DFT results

Q: What does PBEsol give for NaTl-type LiZn?
A: The unit-cell volume is 222.1 Å³ and the number of formula units Z is 8.

Q: What does r2SCAN give for Ti₃NiSi₃ (C2/m, #12)?
A: The unit-cell volume is 395.6 Å³ and the number of formula units Z is 4.

Q: What does r2SCAN give for Mn3Co6Ge2Si (P-3m1)?
A: The cell volume (Z = 1) is 135.4 Å³.

Q: What does r2SCAN give for Hg6S4SeTe (P3m1)?
A: The unit cell volume (Z = 1) is 338.8 Å³ and the volume per atom is 28.24 Å³.

Task: estimate the r2SCAN+rVV10 result for TaTcO₄Cl₄ (Cmm2, #35).
Answer: unit-cell volume 412.2 Å³, number of formula units Z 2 and volume per atom 20.61 Å³

Q: What does GAM give for W2Mo (Cmmm)?
A: The cell volume (Z = 4) is 190.2 Å³ and the volume per atom is 15.85 Å³.

Q: What does vdW-DF-cx give for Y₃Te₄ (R3̄m, #166)?
A: The unit cell volume (hexagonal axes) is 664.9 Å³, the number of formula units Z is 3 and the volume per atom is 31.66 Å³.

Task: estimate the r2SCAN+SOC result for TaNbMo (I4/mmm, #139).
Answer: conventional cell volume 410.4 Å³, number of formula units Z 8 and volume per atom 17.10 Å³

Q: What does PBEsol give for Sc2FeSi2 (C2/m)?
A: The unit cell volume (20 atoms) is 315.6 Å³.

Task: estimate the r2SCAN result for 2H-SnS2 (P-3m1).
Answer: unit cell volume (3 atoms) 73.17 Å³

Q: What does PBEsol give for In₃Ga₂AlSb₆ (C2, #5)?
A: The volume of the conventional unit cell (24 atoms) is 758.5 Å³ and the volume per atom is 31.61 Å³.

Q: What does r2SCAN give for Ca₂Ni₃Si₅ (Ibam, #72)?
A: The conventional cell volume is 605.6 Å³ and the number of formula units Z is 4.

Q: What does r2SCAN give for La₆AsP₃ (Cm, #8)?
A: The volume of the unit cell is 656.4 Å³ and the number of formula units Z is 2.

Task: estimate the MACE-MPA-0 (machine-learned potential) result for Ti₆C₃O₂ (C2/m, #12).
Answer: unit-cell volume (22 atoms) 241.4 Å³ and volume per atom 10.97 Å³

Q: What does r2SCAN give for SnCdHg₂S₄ (I4̄, #82)?
A: The volume of the unit cell (16 atoms) is 443.8 Å³.

Q: What does MEAM (force field) give for Co5Ni (P4/mmm)?
A: The volume of the unit cell is 66.23 Å³ and the number of formula units Z is 1.